DFT results

Crystal & Symmetry & System & Method & Remark & Result \\
\hline
Sr$_2$CaMg$_9$ & R-3m & - & r2SCAN meta-GGA & - & ε″ (interband, 3 eV) 4.8; ε″ (interband, 5 eV) 1.6 \\
ordered Ba$_2$AuAs$_{0.5}$P$_{0.5}$ & P2/m & - & HSE06+SOC & - & intrinsic Seebeck coefficient at 600 K with DOS scattering -778 μV K⁻¹; intrinsic Seebeck coefficient at 900 K with DOS scattering -516 μV K⁻¹ \\
SnB2O3F2 & P31m & sheet, 2 layers & HSE06 hybrid DFT & - & calculated minimum direct band gap 0.157 eV \\
Mg$_3$RhIn & Cmcm & - & r2SCAN meta-GGA & - & main component V$_{zz}$ of the EFG tensor at Rh 1.64 ×10²¹ V/m²; η of the EFG at Rh 0.25; main component V$_{zz}$ of the EFG tensor at In -23.1 ×10²¹ V/m²; η of the EFG at In 0.25; magnitude of e²qQ/h at the In site 431 MHz; highest NQR transition frequency for In 71.5 MHz \\
Gd$_2$Cu(SO$_4$)$_2$(TeO$_3$)$_2$ (011) surface & P-1 & top layer half a layer of O, then O, half a layer of S, O, half a layer of O and Gd, from the bulk band edges & r2SCAN meta-GGA & - & surface electron affinity (EA) 6.89 eV \\
Nb$_2$Zn$_3$Al & R-3m & - & r2SCAN meta-GGA & - & main component V$_{zz}$ of the EFG tensor at Nb 1.60 ×10²¹ V/m²; η of the EFG at Nb 0.00; magnitude of e²qQ/h at the Nb site 12.4 MHz; highest NQR transition frequency for Nb 2.06 MHz; main component V$_{zz}$ of the EFG tensor at Zn 2.91 ×10²¹ V/m²; η of the EFG at Zn 0.02 \\
Pd$_5$Pt$_4$Ga$_4$ & I4/m & - & r2SCAN meta-GGA & - & bare conduction-electron plasma energy E$_p$ 4.48 eV; smallest principal Drude plasma energy ħω_p 4.42 eV; Q$_{LSP}$ (−ε′/ε″) at 633 nm 0.36; solar absorptance at zero transmittance 37 %; T$_{vis}$ of a 10 nm film 28 %; bandwidth of hyperbolic dispersion 0.00 eV \\
ordered CuBSe$_{0.5}$S$_{1.5}$ & C2 & - & r2SCAN meta-GGA & - & lattice thermal conductivity along the a axis at 300 K from the Boltzmann transport equation with r2SCAN 9.70 W/(m·K); phonon thermal conductivity along b at 300 K from r²SCAN Boltzmann transport calculations 7.74 W/(m·K); phonon thermal conductivity along the c axis at 300 K from r2SCAN Boltzmann transport calculations 9.57 W/(m·K); phonon mean free path at 50% cumulative lattice thermal conductivity at 300 K (BTE, r2SCAN) 184.3 nm; r2SCAN-BTE orientationally averaged lattice thermal conductivity at 300 K in the isotopically pure limit 9.11 W/(m·K); relative weight of four-phonon processes in the scattering of heat-conducting phonons at 300 K (r2SCAN Boltzmann transport) 7.0 % \\
Ba$_5$Ag$_6$ & Cmmm & - & r2SCAN meta-GGA & metallic, and in good metals electrons carry most of the heat & bulk/shear modulus ratio 2.07; compressional wave velocity 2.62 km/s; shear wave velocity 1.42 km/s; average elastic wave velocity v$_m$ 1.59 km/s; Debye temp. 145 K; lower limit of lattice thermal conductivity 0.28 W/(m·K) \\
InGeS$_3$ & C2/m & 2D slab, 1 layer thick & HISS & - & surface electron affinity (EA) 4.32 eV \\
CdI$_2$ & R-3m & 2D slab, 4-layer & r2SCAN+D3(BJ)-ATM & - & energy of cleavage 0.17 J/m² \\
Ni$_5$AsTe$_2$ & I4/mmm & - & r2SCAN+rVV10 & - & electronic density of states N(E$_F$) with SO coupling 0.65 per eV per atom \\
ordered MoPtSe$_{2.5}$Te$_{1.5}$ & P3m1 & - & optB88-vdW & doubtful: it includes the strain energy of another functional's geometry & E$_f$ -0.21 eV/atom \\
CrPt$_3$ & P6$_3$/mmc & 90° spiral spin structure & DFT (PBEsol) & - & average nearest-neighbor distance 2.707 Å \\
Ag$_2$HgGeTe$_4$ & I-4 & temperature: 300, grain: 20, mass of: Hg, mass: 112.4 & Boltzmann equation in r2SCAN+rVV10, with Hg's mass set to 112.4 & - & average lattice thermal conductivity at 300 K for a grain size of 20 nm (BTE, r2SCAN, atomic mass of one element modified) 0.35 W/(m·K) \\
AgPd$_2$Se$_3$ & P-3m1 & - & r2SCAN meta-GGA & - & calculated band gap 0.00 eV \\
Co$_4$ZnGa$_{11}$ & P2/m & - & Boltzmann equation in r2SCAN & without scattering by electrons; metallic, and in good metals electrons carry most of the heat; the lattice part leaves out scattering by electrons, so may be too high & anisotropy factor κ$_{lat}$(max)/κ$_{lat}$(min) at T = 300 K from the BTE with the r2SCAN meta-GGA 1.48; lattice contribution to the thermal conductivity along the least conducting axis at 300 K, calculated by solving the BTE with the r²SCAN functional 1.73 W/(m·K); κ$_l$,avg at T = 300 K (r²SCAN) 2.22 W/(m·K) \\
AgHgSbSe$_2$ & P2$_1$/m & holes in the valence band & r2SCAN+SOC & The undoped crystal's own electrons and holes change the coefficient by 10 μV/K or more up to 10¹⁸ per cm³ at 300 K, up to 10¹⁹ at 600 K and up to 10²⁰ at 900 K, and the second set's often at heavier doping and lower temperature too. Those values, of which some even have their sign reversed, hang on the gap, and on giving electrons and holes the same relaxation time. r2SCAN usually makes a gap too narrow. HSE06 gives these bands a gap of 0.33 eV & maximum power factor divided by relaxation time at 300 K 12 ×10¹⁰ W/(m K² s); maximum power factor divided by relaxation time at 600 K 37 ×10¹⁰ W/(m K² s); maximum power factor divided by relaxation time at 900 K 61 ×10¹⁰ W/(m K² s) \\
NbMnNi2 & I4/mmm & spins 120° spiral & HSE06 hybrid DFT & doubtful & energy difference ΔE with respect to the FM-initialised solution 218.0 meV per Mn atom \\
hexagonal BN (0001) on top of monoclinic Sc$_2$Si$_2$O$_7$ (110) & - & - & r2SCAN+rVV10 & - & work of separation per unit area 0.313 J/m²; shortest interatomic distance across the interface 3.00 Å; dipole-induced potential shift at the interface -0.188 eV \\
Rb2LiPdF6 & I4/mmm & - & r2SCAN meta-GGA & - & Li–F nearest-neighbor distance 1.97 Å; Pd–F nearest-neighbor distance 1.97 Å; Rb–F nearest-neighbor distance 2.93 Å \\
Sr$_5$Mo$_2$N$_7$ (10-1) surface & P-1 & - & r2SCAN+rVV10 & - & E$_{surf}$ 1.07 J/m² \\
Ca$_2$GaBiSb & Pmmn & - & r2SCAN+rVV10 & - & Sb 5p PDOS at E$_F$ (states/eV/Sb atom) 0.13 \\
TiRh5Si & P4/mmm & - & r2SCAN meta-GGA & - & free-carrier plasma frequency 4.81 eV; Fermi-surface rms average of v$_F$ 4.32 ×10⁵ m/s; electrical resistivity times electron MFP 9.97 ×10⁻¹⁶ Ω m²; lowest Drude plasma frequency 4.56 eV; maximum Drude plasma frequency 4.94 eV; ρ$_{0λ}$ along the best axis 9.64 ×10⁻¹⁶ Ω m² \\
TiNi$_7$ & P-6m2 & - & r2SCAN meta-GGA & - & DOS within ~0.4 eV of E$_F$ 1.116 states/eV per atom; spin polarization around the Fermi energy -57.51 %; maximum site-projected spin moment 0.699 μB \\
CaNiIrGa$_2$ & I-4m2 & 193Ir Mössbauer resonance & r2SCAN meta-GGA & - & isomer shift at Ir nuclei with respect to a metallic Ir absorber 0.07 mm/s \\
Fe3Pt12Al & P4/mmm & - & r2SCAN meta-GGA & - & density of states at the Fermi level 0.69 per eV per atom \\
SrAuZnGa$_2$ & I-4m2 & - & r2SCAN meta-GGA & - & density of states at the Fermi level 0.41 per eV per atom \\
Lu$_2$Si$_2$O$_7$ & C2/m & Au-for-Si substitution, 1-in-6 replacement & HSE06 hybrid DFT & - & ⟨d$_{NN}$⟩ (dopant site, 4-fold coordination) 1.988 Å; change in average atomic volume 3.249 % \\
CoIn$_2$IO$_8$ & Cmmm & - & r2SCAN meta-GGA & - & Co spin moment magnitude (with SOC) 2.85 μB \\
CrW$_3$S$_8$ & P-6m2 & - & r2SCAN+rVV10 & - & cell volume per atom 17.9 Å³ per atom \\
Pnma Na2S5(110) on P-4m2 InGaAs2(112) [zincblende (110)] & - & - & r2SCAN+rVV10 & - & work of separation per unit area 0.42 J/m²; shortest interatomic distance across the interface 2.65 Å; dipole-induced potential shift at the interface -1.26 eV \\